DFT results

* Ca2Mg3In [R-3m, rhombohedral]: DFT (r2SCAN) unit cell volume (hexagonal axes) 489.6 Å³, number of atoms in the cell 18
* HfTaV2Ge2 [P4mm, tetragonal]: DFT-PBEsol unit cell volume (Z = 1) 92.63 Å³
* Na2CrFeO4 [Imma, orthorhombic]: PBE+U unit cell volume (32 atoms) 341.8 Å³, volume per atom 10.68 Å³
* Lu2Si2O7 [C2/m]: DFT-PBE unit cell volume (22 atoms) 279.0 Å³, volume per atom 12.68 Å³